DFT results

* Si, doped with 10^18.8 cm⁻³ Ga, grown at 950 °C: HSE (25% exact exchange in Si, 33% in Ge) defect energies in mass action log10 p (cm^-3) 18.59
* diamond (C) synthesized at 1700 °C with boron doping at a level of 10^18.5 cm⁻³: VASP (PBEsol with hybrid band edges) log10 p (cm^-3) 16.11, log10 concentration at the solubility limit (at./cm³) 19.76, supersaturation of the dopant -0.869 eV
* Si, doped with 10^20.02 cm⁻³ B, grown at 1200 °C: VASP (PBEsol with hybrid band edges) log10 p (cm^-3) 20.02, acceptor level above the valence band maximum 0.0274 eV, log10 concentration at the solubility limit (at./cm³) 19.95, supersaturation of the dopant 0.0394 eV
* GaSb, doped with 10^19.26 cm⁻³ Zn, grown at 400 °C with anion share 0.5 and 10^−4 bar of hydrogen, annealed at 350 °C: VASP (PBEsol) log10 p (cm^-3) 19.29, log10 concentration at the solubility limit (at./cm³) 20.48, supersaturation of the dopant -0.509 eV
* WSe2 grown in a hydrogen ambient (10^0 bar, 1100 °C, anion share 0.55) with Nb at a doping level of 10^20.7 cm⁻³: VASP (PBEsol with hybrid band edges) log10 p (cm^-3) 20.66, log10 concentration at the solubility limit (at./cm³) 20.93, supersaturation of the dopant -0.130 eV
* BAs containing 10^19.1 Be atoms/cm³, grown at 1400 °C and anion richness 0.5 (0 = anion-poor, 1 = anion-rich): VASP (PBEsol with hybrid band edges) log10 p (cm^-3) 19.10, acceptor level above the valence band maximum 0.0474 eV, log10 of the compensating charge density in e/cm³ 14.09, log10 concentration at the solubility limit (at./cm³) 20.10, supersaturation of the dopant -0.659 eV
* CuGaSe2:Na (N_Na = 10^18 cm⁻³, T_growth = 575 °C, anion share = 0.9, Cu share = 1): VASP (PBEsol) log10 p (cm^-3) 20.61, acceptor level above the valence band maximum 0.0408 eV, log10 of the compensating charge density in e/cm³ 16.34, supersaturation of the dopant -0.103 eV
* GaAs containing 10^16 Cd atoms/cm³, grown at 850 °C and anion richness 0.35 (0 = anion-poor, 1 = anion-rich): our DFT code (r2SCAN) log10 p (cm^-3) 16.06, log10 concentration at the solubility limit (at./cm³) 19.52, supersaturation of the dopant -1.11 eV
* Be-doped (10^19.12 cm⁻³) GaP alloyed with 41% GaAs and grown at 920 °C with an anion share of 0.55: VASP (PBEsol with hybrid band edges) log10 p (cm^-3) 19.12, acceptor level above the valence band maximum 0.0314 eV, supersaturation of the dopant -0.275 eV
* ZnTe doped to 10^20.2 cm⁻³ with arsenic, grown at 1000 °C in 10^−1 bar of hydrogen with the anion chemical potential a fraction 0.5 of the way from the anion-poor to the anion-rich limit, and subsequently annealed at 500 °C: VASP (PBEsol with hybrid band edges) log10 p (cm^-3) 19.95, log10 of the compensating charge density in e/cm³ 19.57, supersaturation of the dopant 0.416 eV
* ZnTe with dopant densities of 10^20.3 cm⁻³ for Li and 10^19.5 cm⁻³ for S after growth at 1000 °C with anion share 1: our DFT code (r2SCAN) log10 p (cm^-3) 20.27, log10 of the compensating charge density in e/cm³ 18.26, log10 concentration at the solubility limit (at./cm³) 20.76, supersaturation of the dopant -0.163 eV
* WS2, doped with 10^20.7 cm⁻³ Nb, grown at 1100 °C with anion share 0.75 and 10^0 bar of hydrogen: VASP (PBEsol) (remark: hydrogen from H2 or its compound with the anion, whichever gives it the lower chemical potential) log10 p (cm^-3) 20.70, supersaturation of the dopant -0.162 eV
* Be-doped (10^19.18 cm⁻³) GaSb alloyed with 43% GaAs and grown at 400 °C with an anion share of 0.65: our DFT code (r2SCAN) log10 p (cm^-3) 19.18, log10 concentration at the solubility limit (at./cm³) 20.18, supersaturation of the dopant -0.343 eV
* 4H polytype of SiC containing 10^19.3 Al dopant atoms/cm³ after growth at 1600 °C with anion share 1: our DFT code (r2SCAN) log10 p (cm^-3) 18.54, log10 of the compensating charge density in e/cm³ 12.98, supersaturation of the dopant -0.551 eV
* GaSe, doped with 10^16.55 cm⁻³ Cd, grown at 740 °C with anion share 1: VASP (PBEsol with hybrid band edges) log10 p (cm^-3) 15.97, log10 of the compensating charge density in e/cm³ 15.87, supersaturation of the dopant -0.281 eV
* GaP, doped with 10^16.8 cm⁻³ Mg, grown at 850 °C with anion share 0.8: HSE (33% exact exchange) defect energies in mass action log10 p (cm^-3) 16.78, supersaturation of the dopant -0.562 eV
* CdTe with dopant densities of 10^19.2 cm⁻³ for As and 10^18.8 cm⁻³ for Cl after growth at 1000 °C with anion share 0.3: VASP (PBEsol with hybrid band edges) log10 p (cm^-3) 18.08, acceptor level above the valence band maximum 0.0729 eV, log10 concentration at the solubility limit (at./cm³) 19.22, supersaturation of the dopant -0.00817 eV
* Nb-doped (10^19.7 cm⁻³) WSe2 alloyed with 30% WS2 and grown at 950 °C with an anion share of 0.7: VASP (PBEsol with hybrid band edges) log10 p (cm^-3) 18.77, supersaturation of the dopant -0.581 eV
* CdTe containing 10^18.7 Cu atoms/cm³, grown at 700 °C and anion richness 1 (0 = anion-poor, 1 = anion-rich): our DFT code (r2SCAN) log10 p (cm^-3) 18.31, acceptor level above the valence band maximum 0.109 eV, log10 of the compensating charge density in e/cm³ 14.5, supersaturation of the dopant -0.584 eV
* MoTe2 containing 10^20 Nb atoms/cm³, grown at 800 °C and anion richness 0.3 (0 = anion-poor, 1 = anion-rich): our DFT code (r2SCAN) log10 p (cm^-3) 20.00, acceptor level above the valence band maximum 0.0649 eV, supersaturation of the dopant -0.470 eV
* CdTe containing 10^16.9 Ag atoms/cm³, grown at 620 °C and anion richness 1 (0 = anion-poor, 1 = anion-rich): VASP (PBEsol) log10 p (cm^-3) 17.39, acceptor level above the valence band maximum 0.0528 eV, log10 of the compensating charge density in e/cm³ 12.55, supersaturation of the dopant -0.812 eV
* SnSe containing 10^18.5 K atoms/cm³, grown at 360 °C and anion richness 1 (0 = anion-poor, 1 = anion-rich): VASP (PBEsol with hybrid band edges) log10 p (cm^-3) 18.61, log10 of the compensating charge density in e/cm³ 12.25, log10 concentration at the solubility limit (at./cm³) 18.74, supersaturation of the dopant -0.0506 eV
* InP containing 10^17.1 Zn atoms/cm³, grown at 800 °C and anion richness 1 (0 = anion-poor, 1 = anion-rich): our DFT code (r2SCAN) log10 p (cm^-3) 17.08, acceptor level above the valence band maximum 0.0331 eV, log10 of the compensating charge density in e/cm³ 14.35, log10 concentration at the solubility limit (at./cm³) 18.62, supersaturation of the dopant -0.467 eV
* Ge, doped with 10^20.37 cm⁻³ Ga, grown at 900 °C: HSE (25% exact exchange in Si, 33% in Ge) defect energies with mass action log10 p (cm^-3) 20.37